Simulation summary

NaPt2Se3 [R-3m] by DFT-LDA → volume of the conventional unit cell (hexagonal axes) 786.2 Å³, number of formula units Z 6, volume per atom 21.84 Å³
TlPbCl3 [Cmcm] by r²SCAN+rVV10 → volume of the conventional unit cell 598.8 Å³, number of atoms in the cell 20, volume per atom 29.94 Å³
orthorhombic Sc$_{5}$NiGa$_{2}$ [#55] by r²SCAN → volume of the conventional unit cell 314.4 Å³, number of formula units Z 2
cubic Sr$_{2}$HfSnO$_{6}$ [#225] by r²SCAN → volume of the conventional unit cell 546.4 Å³, number of formula units Z 4